Compound  Space group  Case  Theory  Result
Ca2Pd3CuGe4  P-4m2  -  r2SCAN  plasma frequency 5.30 eV; rms Fermi velocity ⟨v_F²⟩^(1/2) 6.82 ×10⁵ m/s; ρ_0λ product 12.3 ×10⁻¹⁶ Ω m²; ħω_p,min 3.74 eV; max. plasma freq. 5.92 eV; product of bulk resistivity and mean free path (ρ_0λ) along the optimal axis 9.60 ×10⁻¹⁶ Ω m²
InCsCl2  C2/c  fixed CsInBr2 cell  r2SCAN  average nearest-neighbour interatomic distance 2.940 Å; Cl-site bond length averaged over the 5 nearest neighbours 3.398 Å
AuAg5Ba6  Cmmm  -  r2SCAN  interband ε_2 at 0.5 eV 5.4; interband ε_2 at 0.75 eV 2.3; interband ε_2 at 1 eV 2.4; interband ε_2 at 1.25 eV 4.6; interband ε_2 at 1.5 eV 6.3; interband ε_2 at 2 eV 4.9
MgRhSi  Pnma  -  r2SCAN  atomic volume 15.3 Å3/atom